* ordered Al$_{0.25}$In$_{0.75}$Se [Pm$\bar{3}$m]: HSE06 hybrid DFT unit-cell volume 191.4 Å³, number of atoms in the cell 8, volume per atom 23.93 Å³
* Zr$_{2}$O$_{3}$Te [P2$_{1}$/c]: r2SCAN+rVV10 conventional cell volume 759.8 Å³, number of atoms in the cell 48, volume per atom 15.83 Å³
* InAl$_{3}$SbAs$_{3}$ [P3m1]: r2SCAN meta-GGA volume of the conventional unit cell (8 atoms) 206.4 Å³, volume per atom 25.79 Å³
* AgAu$_{3}$In$_{8}$ [Pm$\bar{3}$m]: DFT-LDA cell volume V 269.5 Å³, number of formula units Z 1
* HfC [P63mc]: DFT (PBE) unit-cell volume (Z = 8) 254.8 Å³
* Cu3Au-type Pt$_{3}$Mg: OFR2 unit cell volume (4 atoms) 59.85 Å³, volume per atom 14.96 Å³
* BaSrNiMoO$_{6}$ [F$\bar{4}$3m]: r2SCAN meta-GGA unit cell volume (Z = 4) 504.0 Å³
* CdSb (cadmium monoantimonide) [Pbca]: revTPSS unit cell volume (16 atoms) 458.5 Å³, volume per atom 28.65 Å³